Formula & Space group & Theory & Result \\
\hline
Sn2VF8 & C2/m, #12 & r2SCAN+U+rVV10 & in-plane hole mass 3.6 mₑ; hole density-of-states effective mass 2.9 mₑ; effective density of states in the valence band at room temperature 1.2e+20 cm⁻³; VB1–VB2 splitting in the spin channel of the VBM 0.52 eV; energy separation between the spin-up and spin-down valence-band maxima 0.32 eV \\
La2Ni4PdSb3 & P-4m2, #115 & r2SCAN & avg. Bader vol. (La) 21.6 Å^3; avg. Bader vol. (Ni) 15.0 Å^3; avg. Bader vol. (Pd) 19.7 Å^3; avg. Bader vol. (Sb) 23.8 Å^3 \\